Calculated properties

r2SCAN predicts that rhombohedral Hf$_2$Mn$_3$Fe intermetallic [#166] (remark: other calculations of this phase find no net moment) has a magnetic moment of 5.13 μB/formula unit.
r²SCAN+D4 predicts that CuGe10SbTe12 [P-3m1] has a magnetic moment of 0.00 μB per formula unit.
SCAN predicts that orthorhombic manganese zinc oxide MnZnO$_2$ [#26] (remark: other calculations of this phase find no net moment) has a magnetic moment per formula unit of 5.0 μB.
HSE06+D3 gives LiCa3OsO6 [R-3c] (remark: in its own antiferromagnetic order) a magnetic moment of 0.00 μB per formula unit.
r²SCAN+rVV10 predicts that orthorhombic B$_4$As$_2$Cl$_4$ [#43] has a total spin moment of 0.00 μB/formula unit.
r2SCAN gives Fe3Se [Pmmn] (remark: the magnetic order is undecided) a net magnetic moment of 8.07 μB/formula unit.
r²SCAN+rVV10 predicts that orthorhombic neodymium samarium telluride NdSmTe$_3$ [#62] (remark: 4f moments left out) has a magnetic moment of 0.00 μB per formula unit.
r²SCAN+U predicts that orthorhombic lithium manganese iron oxide LiMn$_2$FeO$_4$ [#31] has a net magnetic moment of 5.00 μB/formula unit.
r2SCAN gives tetragonal Fe$_4$CoAl$_5$ intermetallic [#123] a total spin moment per formula unit of 0.00 μB.
r²SCAN+rVV10 predicts that monoclinic TaCN$_3$ [#10] has a magnetic moment of 0.00 μB/formula unit.
BLYP gives TiIrO3 [R3c] (remark: another spin order may be lower) a total spin moment of 0.97 μB per formula unit.
r2SCAN predicts that monoclinic sodium tantalum niobium oxide Na$_2$TaNbO$_6$ [#14] has a total magnetic moment per formula unit of 0.00 μ_B.
r2SCAN predicts that SrMg2In2 [I4/mmm] has a net moment per formula unit of 0.00 μB.
PBEsol+SOC predicts that Mn2FePb [F-43m] (remark: not the ground state) has a total spin moment per formula unit of 8.92 μB.
PBE+U predicts that Tl2CoFeF7 [Imma] (remark: another spin order may be lower) has a total magnetization of 2.00 μB per formula unit.
PBEsol predicts that monoclinic titanium tantalum oxide TiTaO$_4$ [#14] (remark: other calculations of this phase find no net moment) has a total spin moment of 0.88 μB per formula unit.
r2SCAN predicts that BiAl(BO3)2 [C2, no. 5] has a total spin moment per formula unit of 0.00 μB.
PBE gives tetragonal dimanganese arsenide a magnetic moment per formula unit of 0.00 μB.
r2SCAN predicts that Cu3FeGeS5 [P1] has a total spin moment of 0.00 μB/formula unit.
r2SCAN gives orthorhombic manganese titanium telluride Mn$_2$TiTe$_4$ [#65] a net magnetic moment of 0.00 μB/formula unit.
HSE06 gives tetragonal cesium molybdenum fluoride Cs$_2$MoF$_5$ [#123] (remark: not the ground state) a magnetic moment per formula unit of 3.00 μB.
r²SCAN+rVV10 predicts that tetragonal Ag$_2$MgSiSe$_4$ [#82] has a total magnetization of 0.00 μB per formula unit.
r²SCAN+rVV10 predicts that rhombohedral Dy$_3$Hg$_4$Cd intermetallic [#166] (remark: 4f moments left out) has a magnetic moment per formula unit of 0.00 μB.
r2SCAN gives CaMnP2 [Pnma, no. 62] a total spin moment per formula unit of 0.00 μB.
r2SCAN gives tetragonal manganese copper gallium nitride Mn$_4$Cu$_2$Ga$_2$N [#123] a net moment of 0.00 μB/formula unit.
r2SCAN predicts that orthorhombic sodium lithium barium arsenide NaLiBa$_2$As$_2$ [#72] has a total spin moment per formula unit of 0.00 μB.
r2SCAN predicts that orthorhombic Y$_3$ScZn intermetallic [#63] has a total magnetic moment per formula unit of 0.00 μB.
r2SCAN gives Pb2Fe5O9 [P-3m1] a total magnetic moment of 0.00 μB per formula unit.
r²SCAN+rVV10 predicts that LiBiSe2 [P-3m1] has a net magnetic moment of 0.00 μB per formula unit.
r2SCAN predicts that rhombohedral lanthanum copper antimonide La$_6$Cu$_7$Sb$_8$ [#146] has a total magnetic moment per formula unit of 0.00 μ_B.
r²SCAN+rVV10 predicts that Ag2CdSiTe4 [I-42m] has a total magnetic moment per formula unit of 0.00 μ_B.
r2SCAN predicts that Gd2BiO2 [I4/mmm] has a magnetic moment per formula unit of 0.00 μB.